Computed values

Crystal & Symmetry & System & Theory & Remark & Result \\
\hline
FeNi7Pd2 & P2/m, No. 10 & - & DFT-r2SCAN & - & states at the Fermi level 0.96 per eV per atom \\
AgAuLa6 & C2/m, No. 12 & Li at the Ag position, 1-in-4 replacement & SevenNet-0 (machine-learned potential) & - & substitution energy 0.7 eV \\
AgNi5 & P4/mmm, No. 123 & - & DFT-PBEsol & - & magnetic moment 0.5 μB per atom \\
LiZnP(110) [F-43m] covered by TiN(100) [Fm-3m] & - & - & r²SCAN+rVV10 & this method failed a lab check: work of separation & work of separation 0.791 J/m² \\
Cu3Au(111) on TiN(001) (rock salt structure) & - & - & r²SCAN+rVV10 & - & work of separation 1.74 J/m²; work of adhesion (at most twice the metal's surface energy) 1.74 J/m²; contact angle 86.1 degrees; spacing 2.57 Å \\
Mo3Nb2W6 & C2/m, No. 12 & - & DFT-r2SCAN & - & interband ε2 (3 eV) 20; interband ε2 (5 eV) 23 \\
C14H16MnN2O6 & P21/c, No. 14 & - & DFT-HSE06 & - & computed band gap 3.4 eV \\
AuGa2Hf2 & P4/mbm, No. 127 & - & DFT-r2SCAN & - & states at the Fermi level per eV per atom of its element (Hf 5d) 0.41; states at the Fermi level per eV per atom of its element (Au 5d) 0.090; states at the Fermi level per eV per atom of its element (Ga 4s) 0.016; states at the Fermi level per eV per atom of its element (Ga 4p) 0.11 \\
HfMn5Nb4 & P4/mmm, No. 123 & - & DFT-r2SCAN & - & resistivity times mean free path along worst axis 17.9 ×10⁻¹⁶ Ω m² \\
KNdS2 & R-3m, No. 166 & P at the S position, growth conditions most conducive to defect formation & r²SCAN+rVV10 with HSE06 band edges & further charges may be stable & formation energy with Fermi level at valence band top (charge +3) -0.69 eV; formation energy with Fermi level at valence band top (charge +2) 0.05 eV; formation energy with Fermi level at valence band top (charge +1) 0.87 eV; formation energy with Fermi level at valence band top (charge 0) 1.46 eV; formation energy with Fermi level at valence band top (charge -1) 2.95 eV \\
STeY & Cm, No. 8 & - & DFT-HSE06 & - & formation energy -1.6 eV per atom \\
TiMoGe & P4/nmm & - & DFT-PBEsol & - & formation energy -0.2 eV per atom \\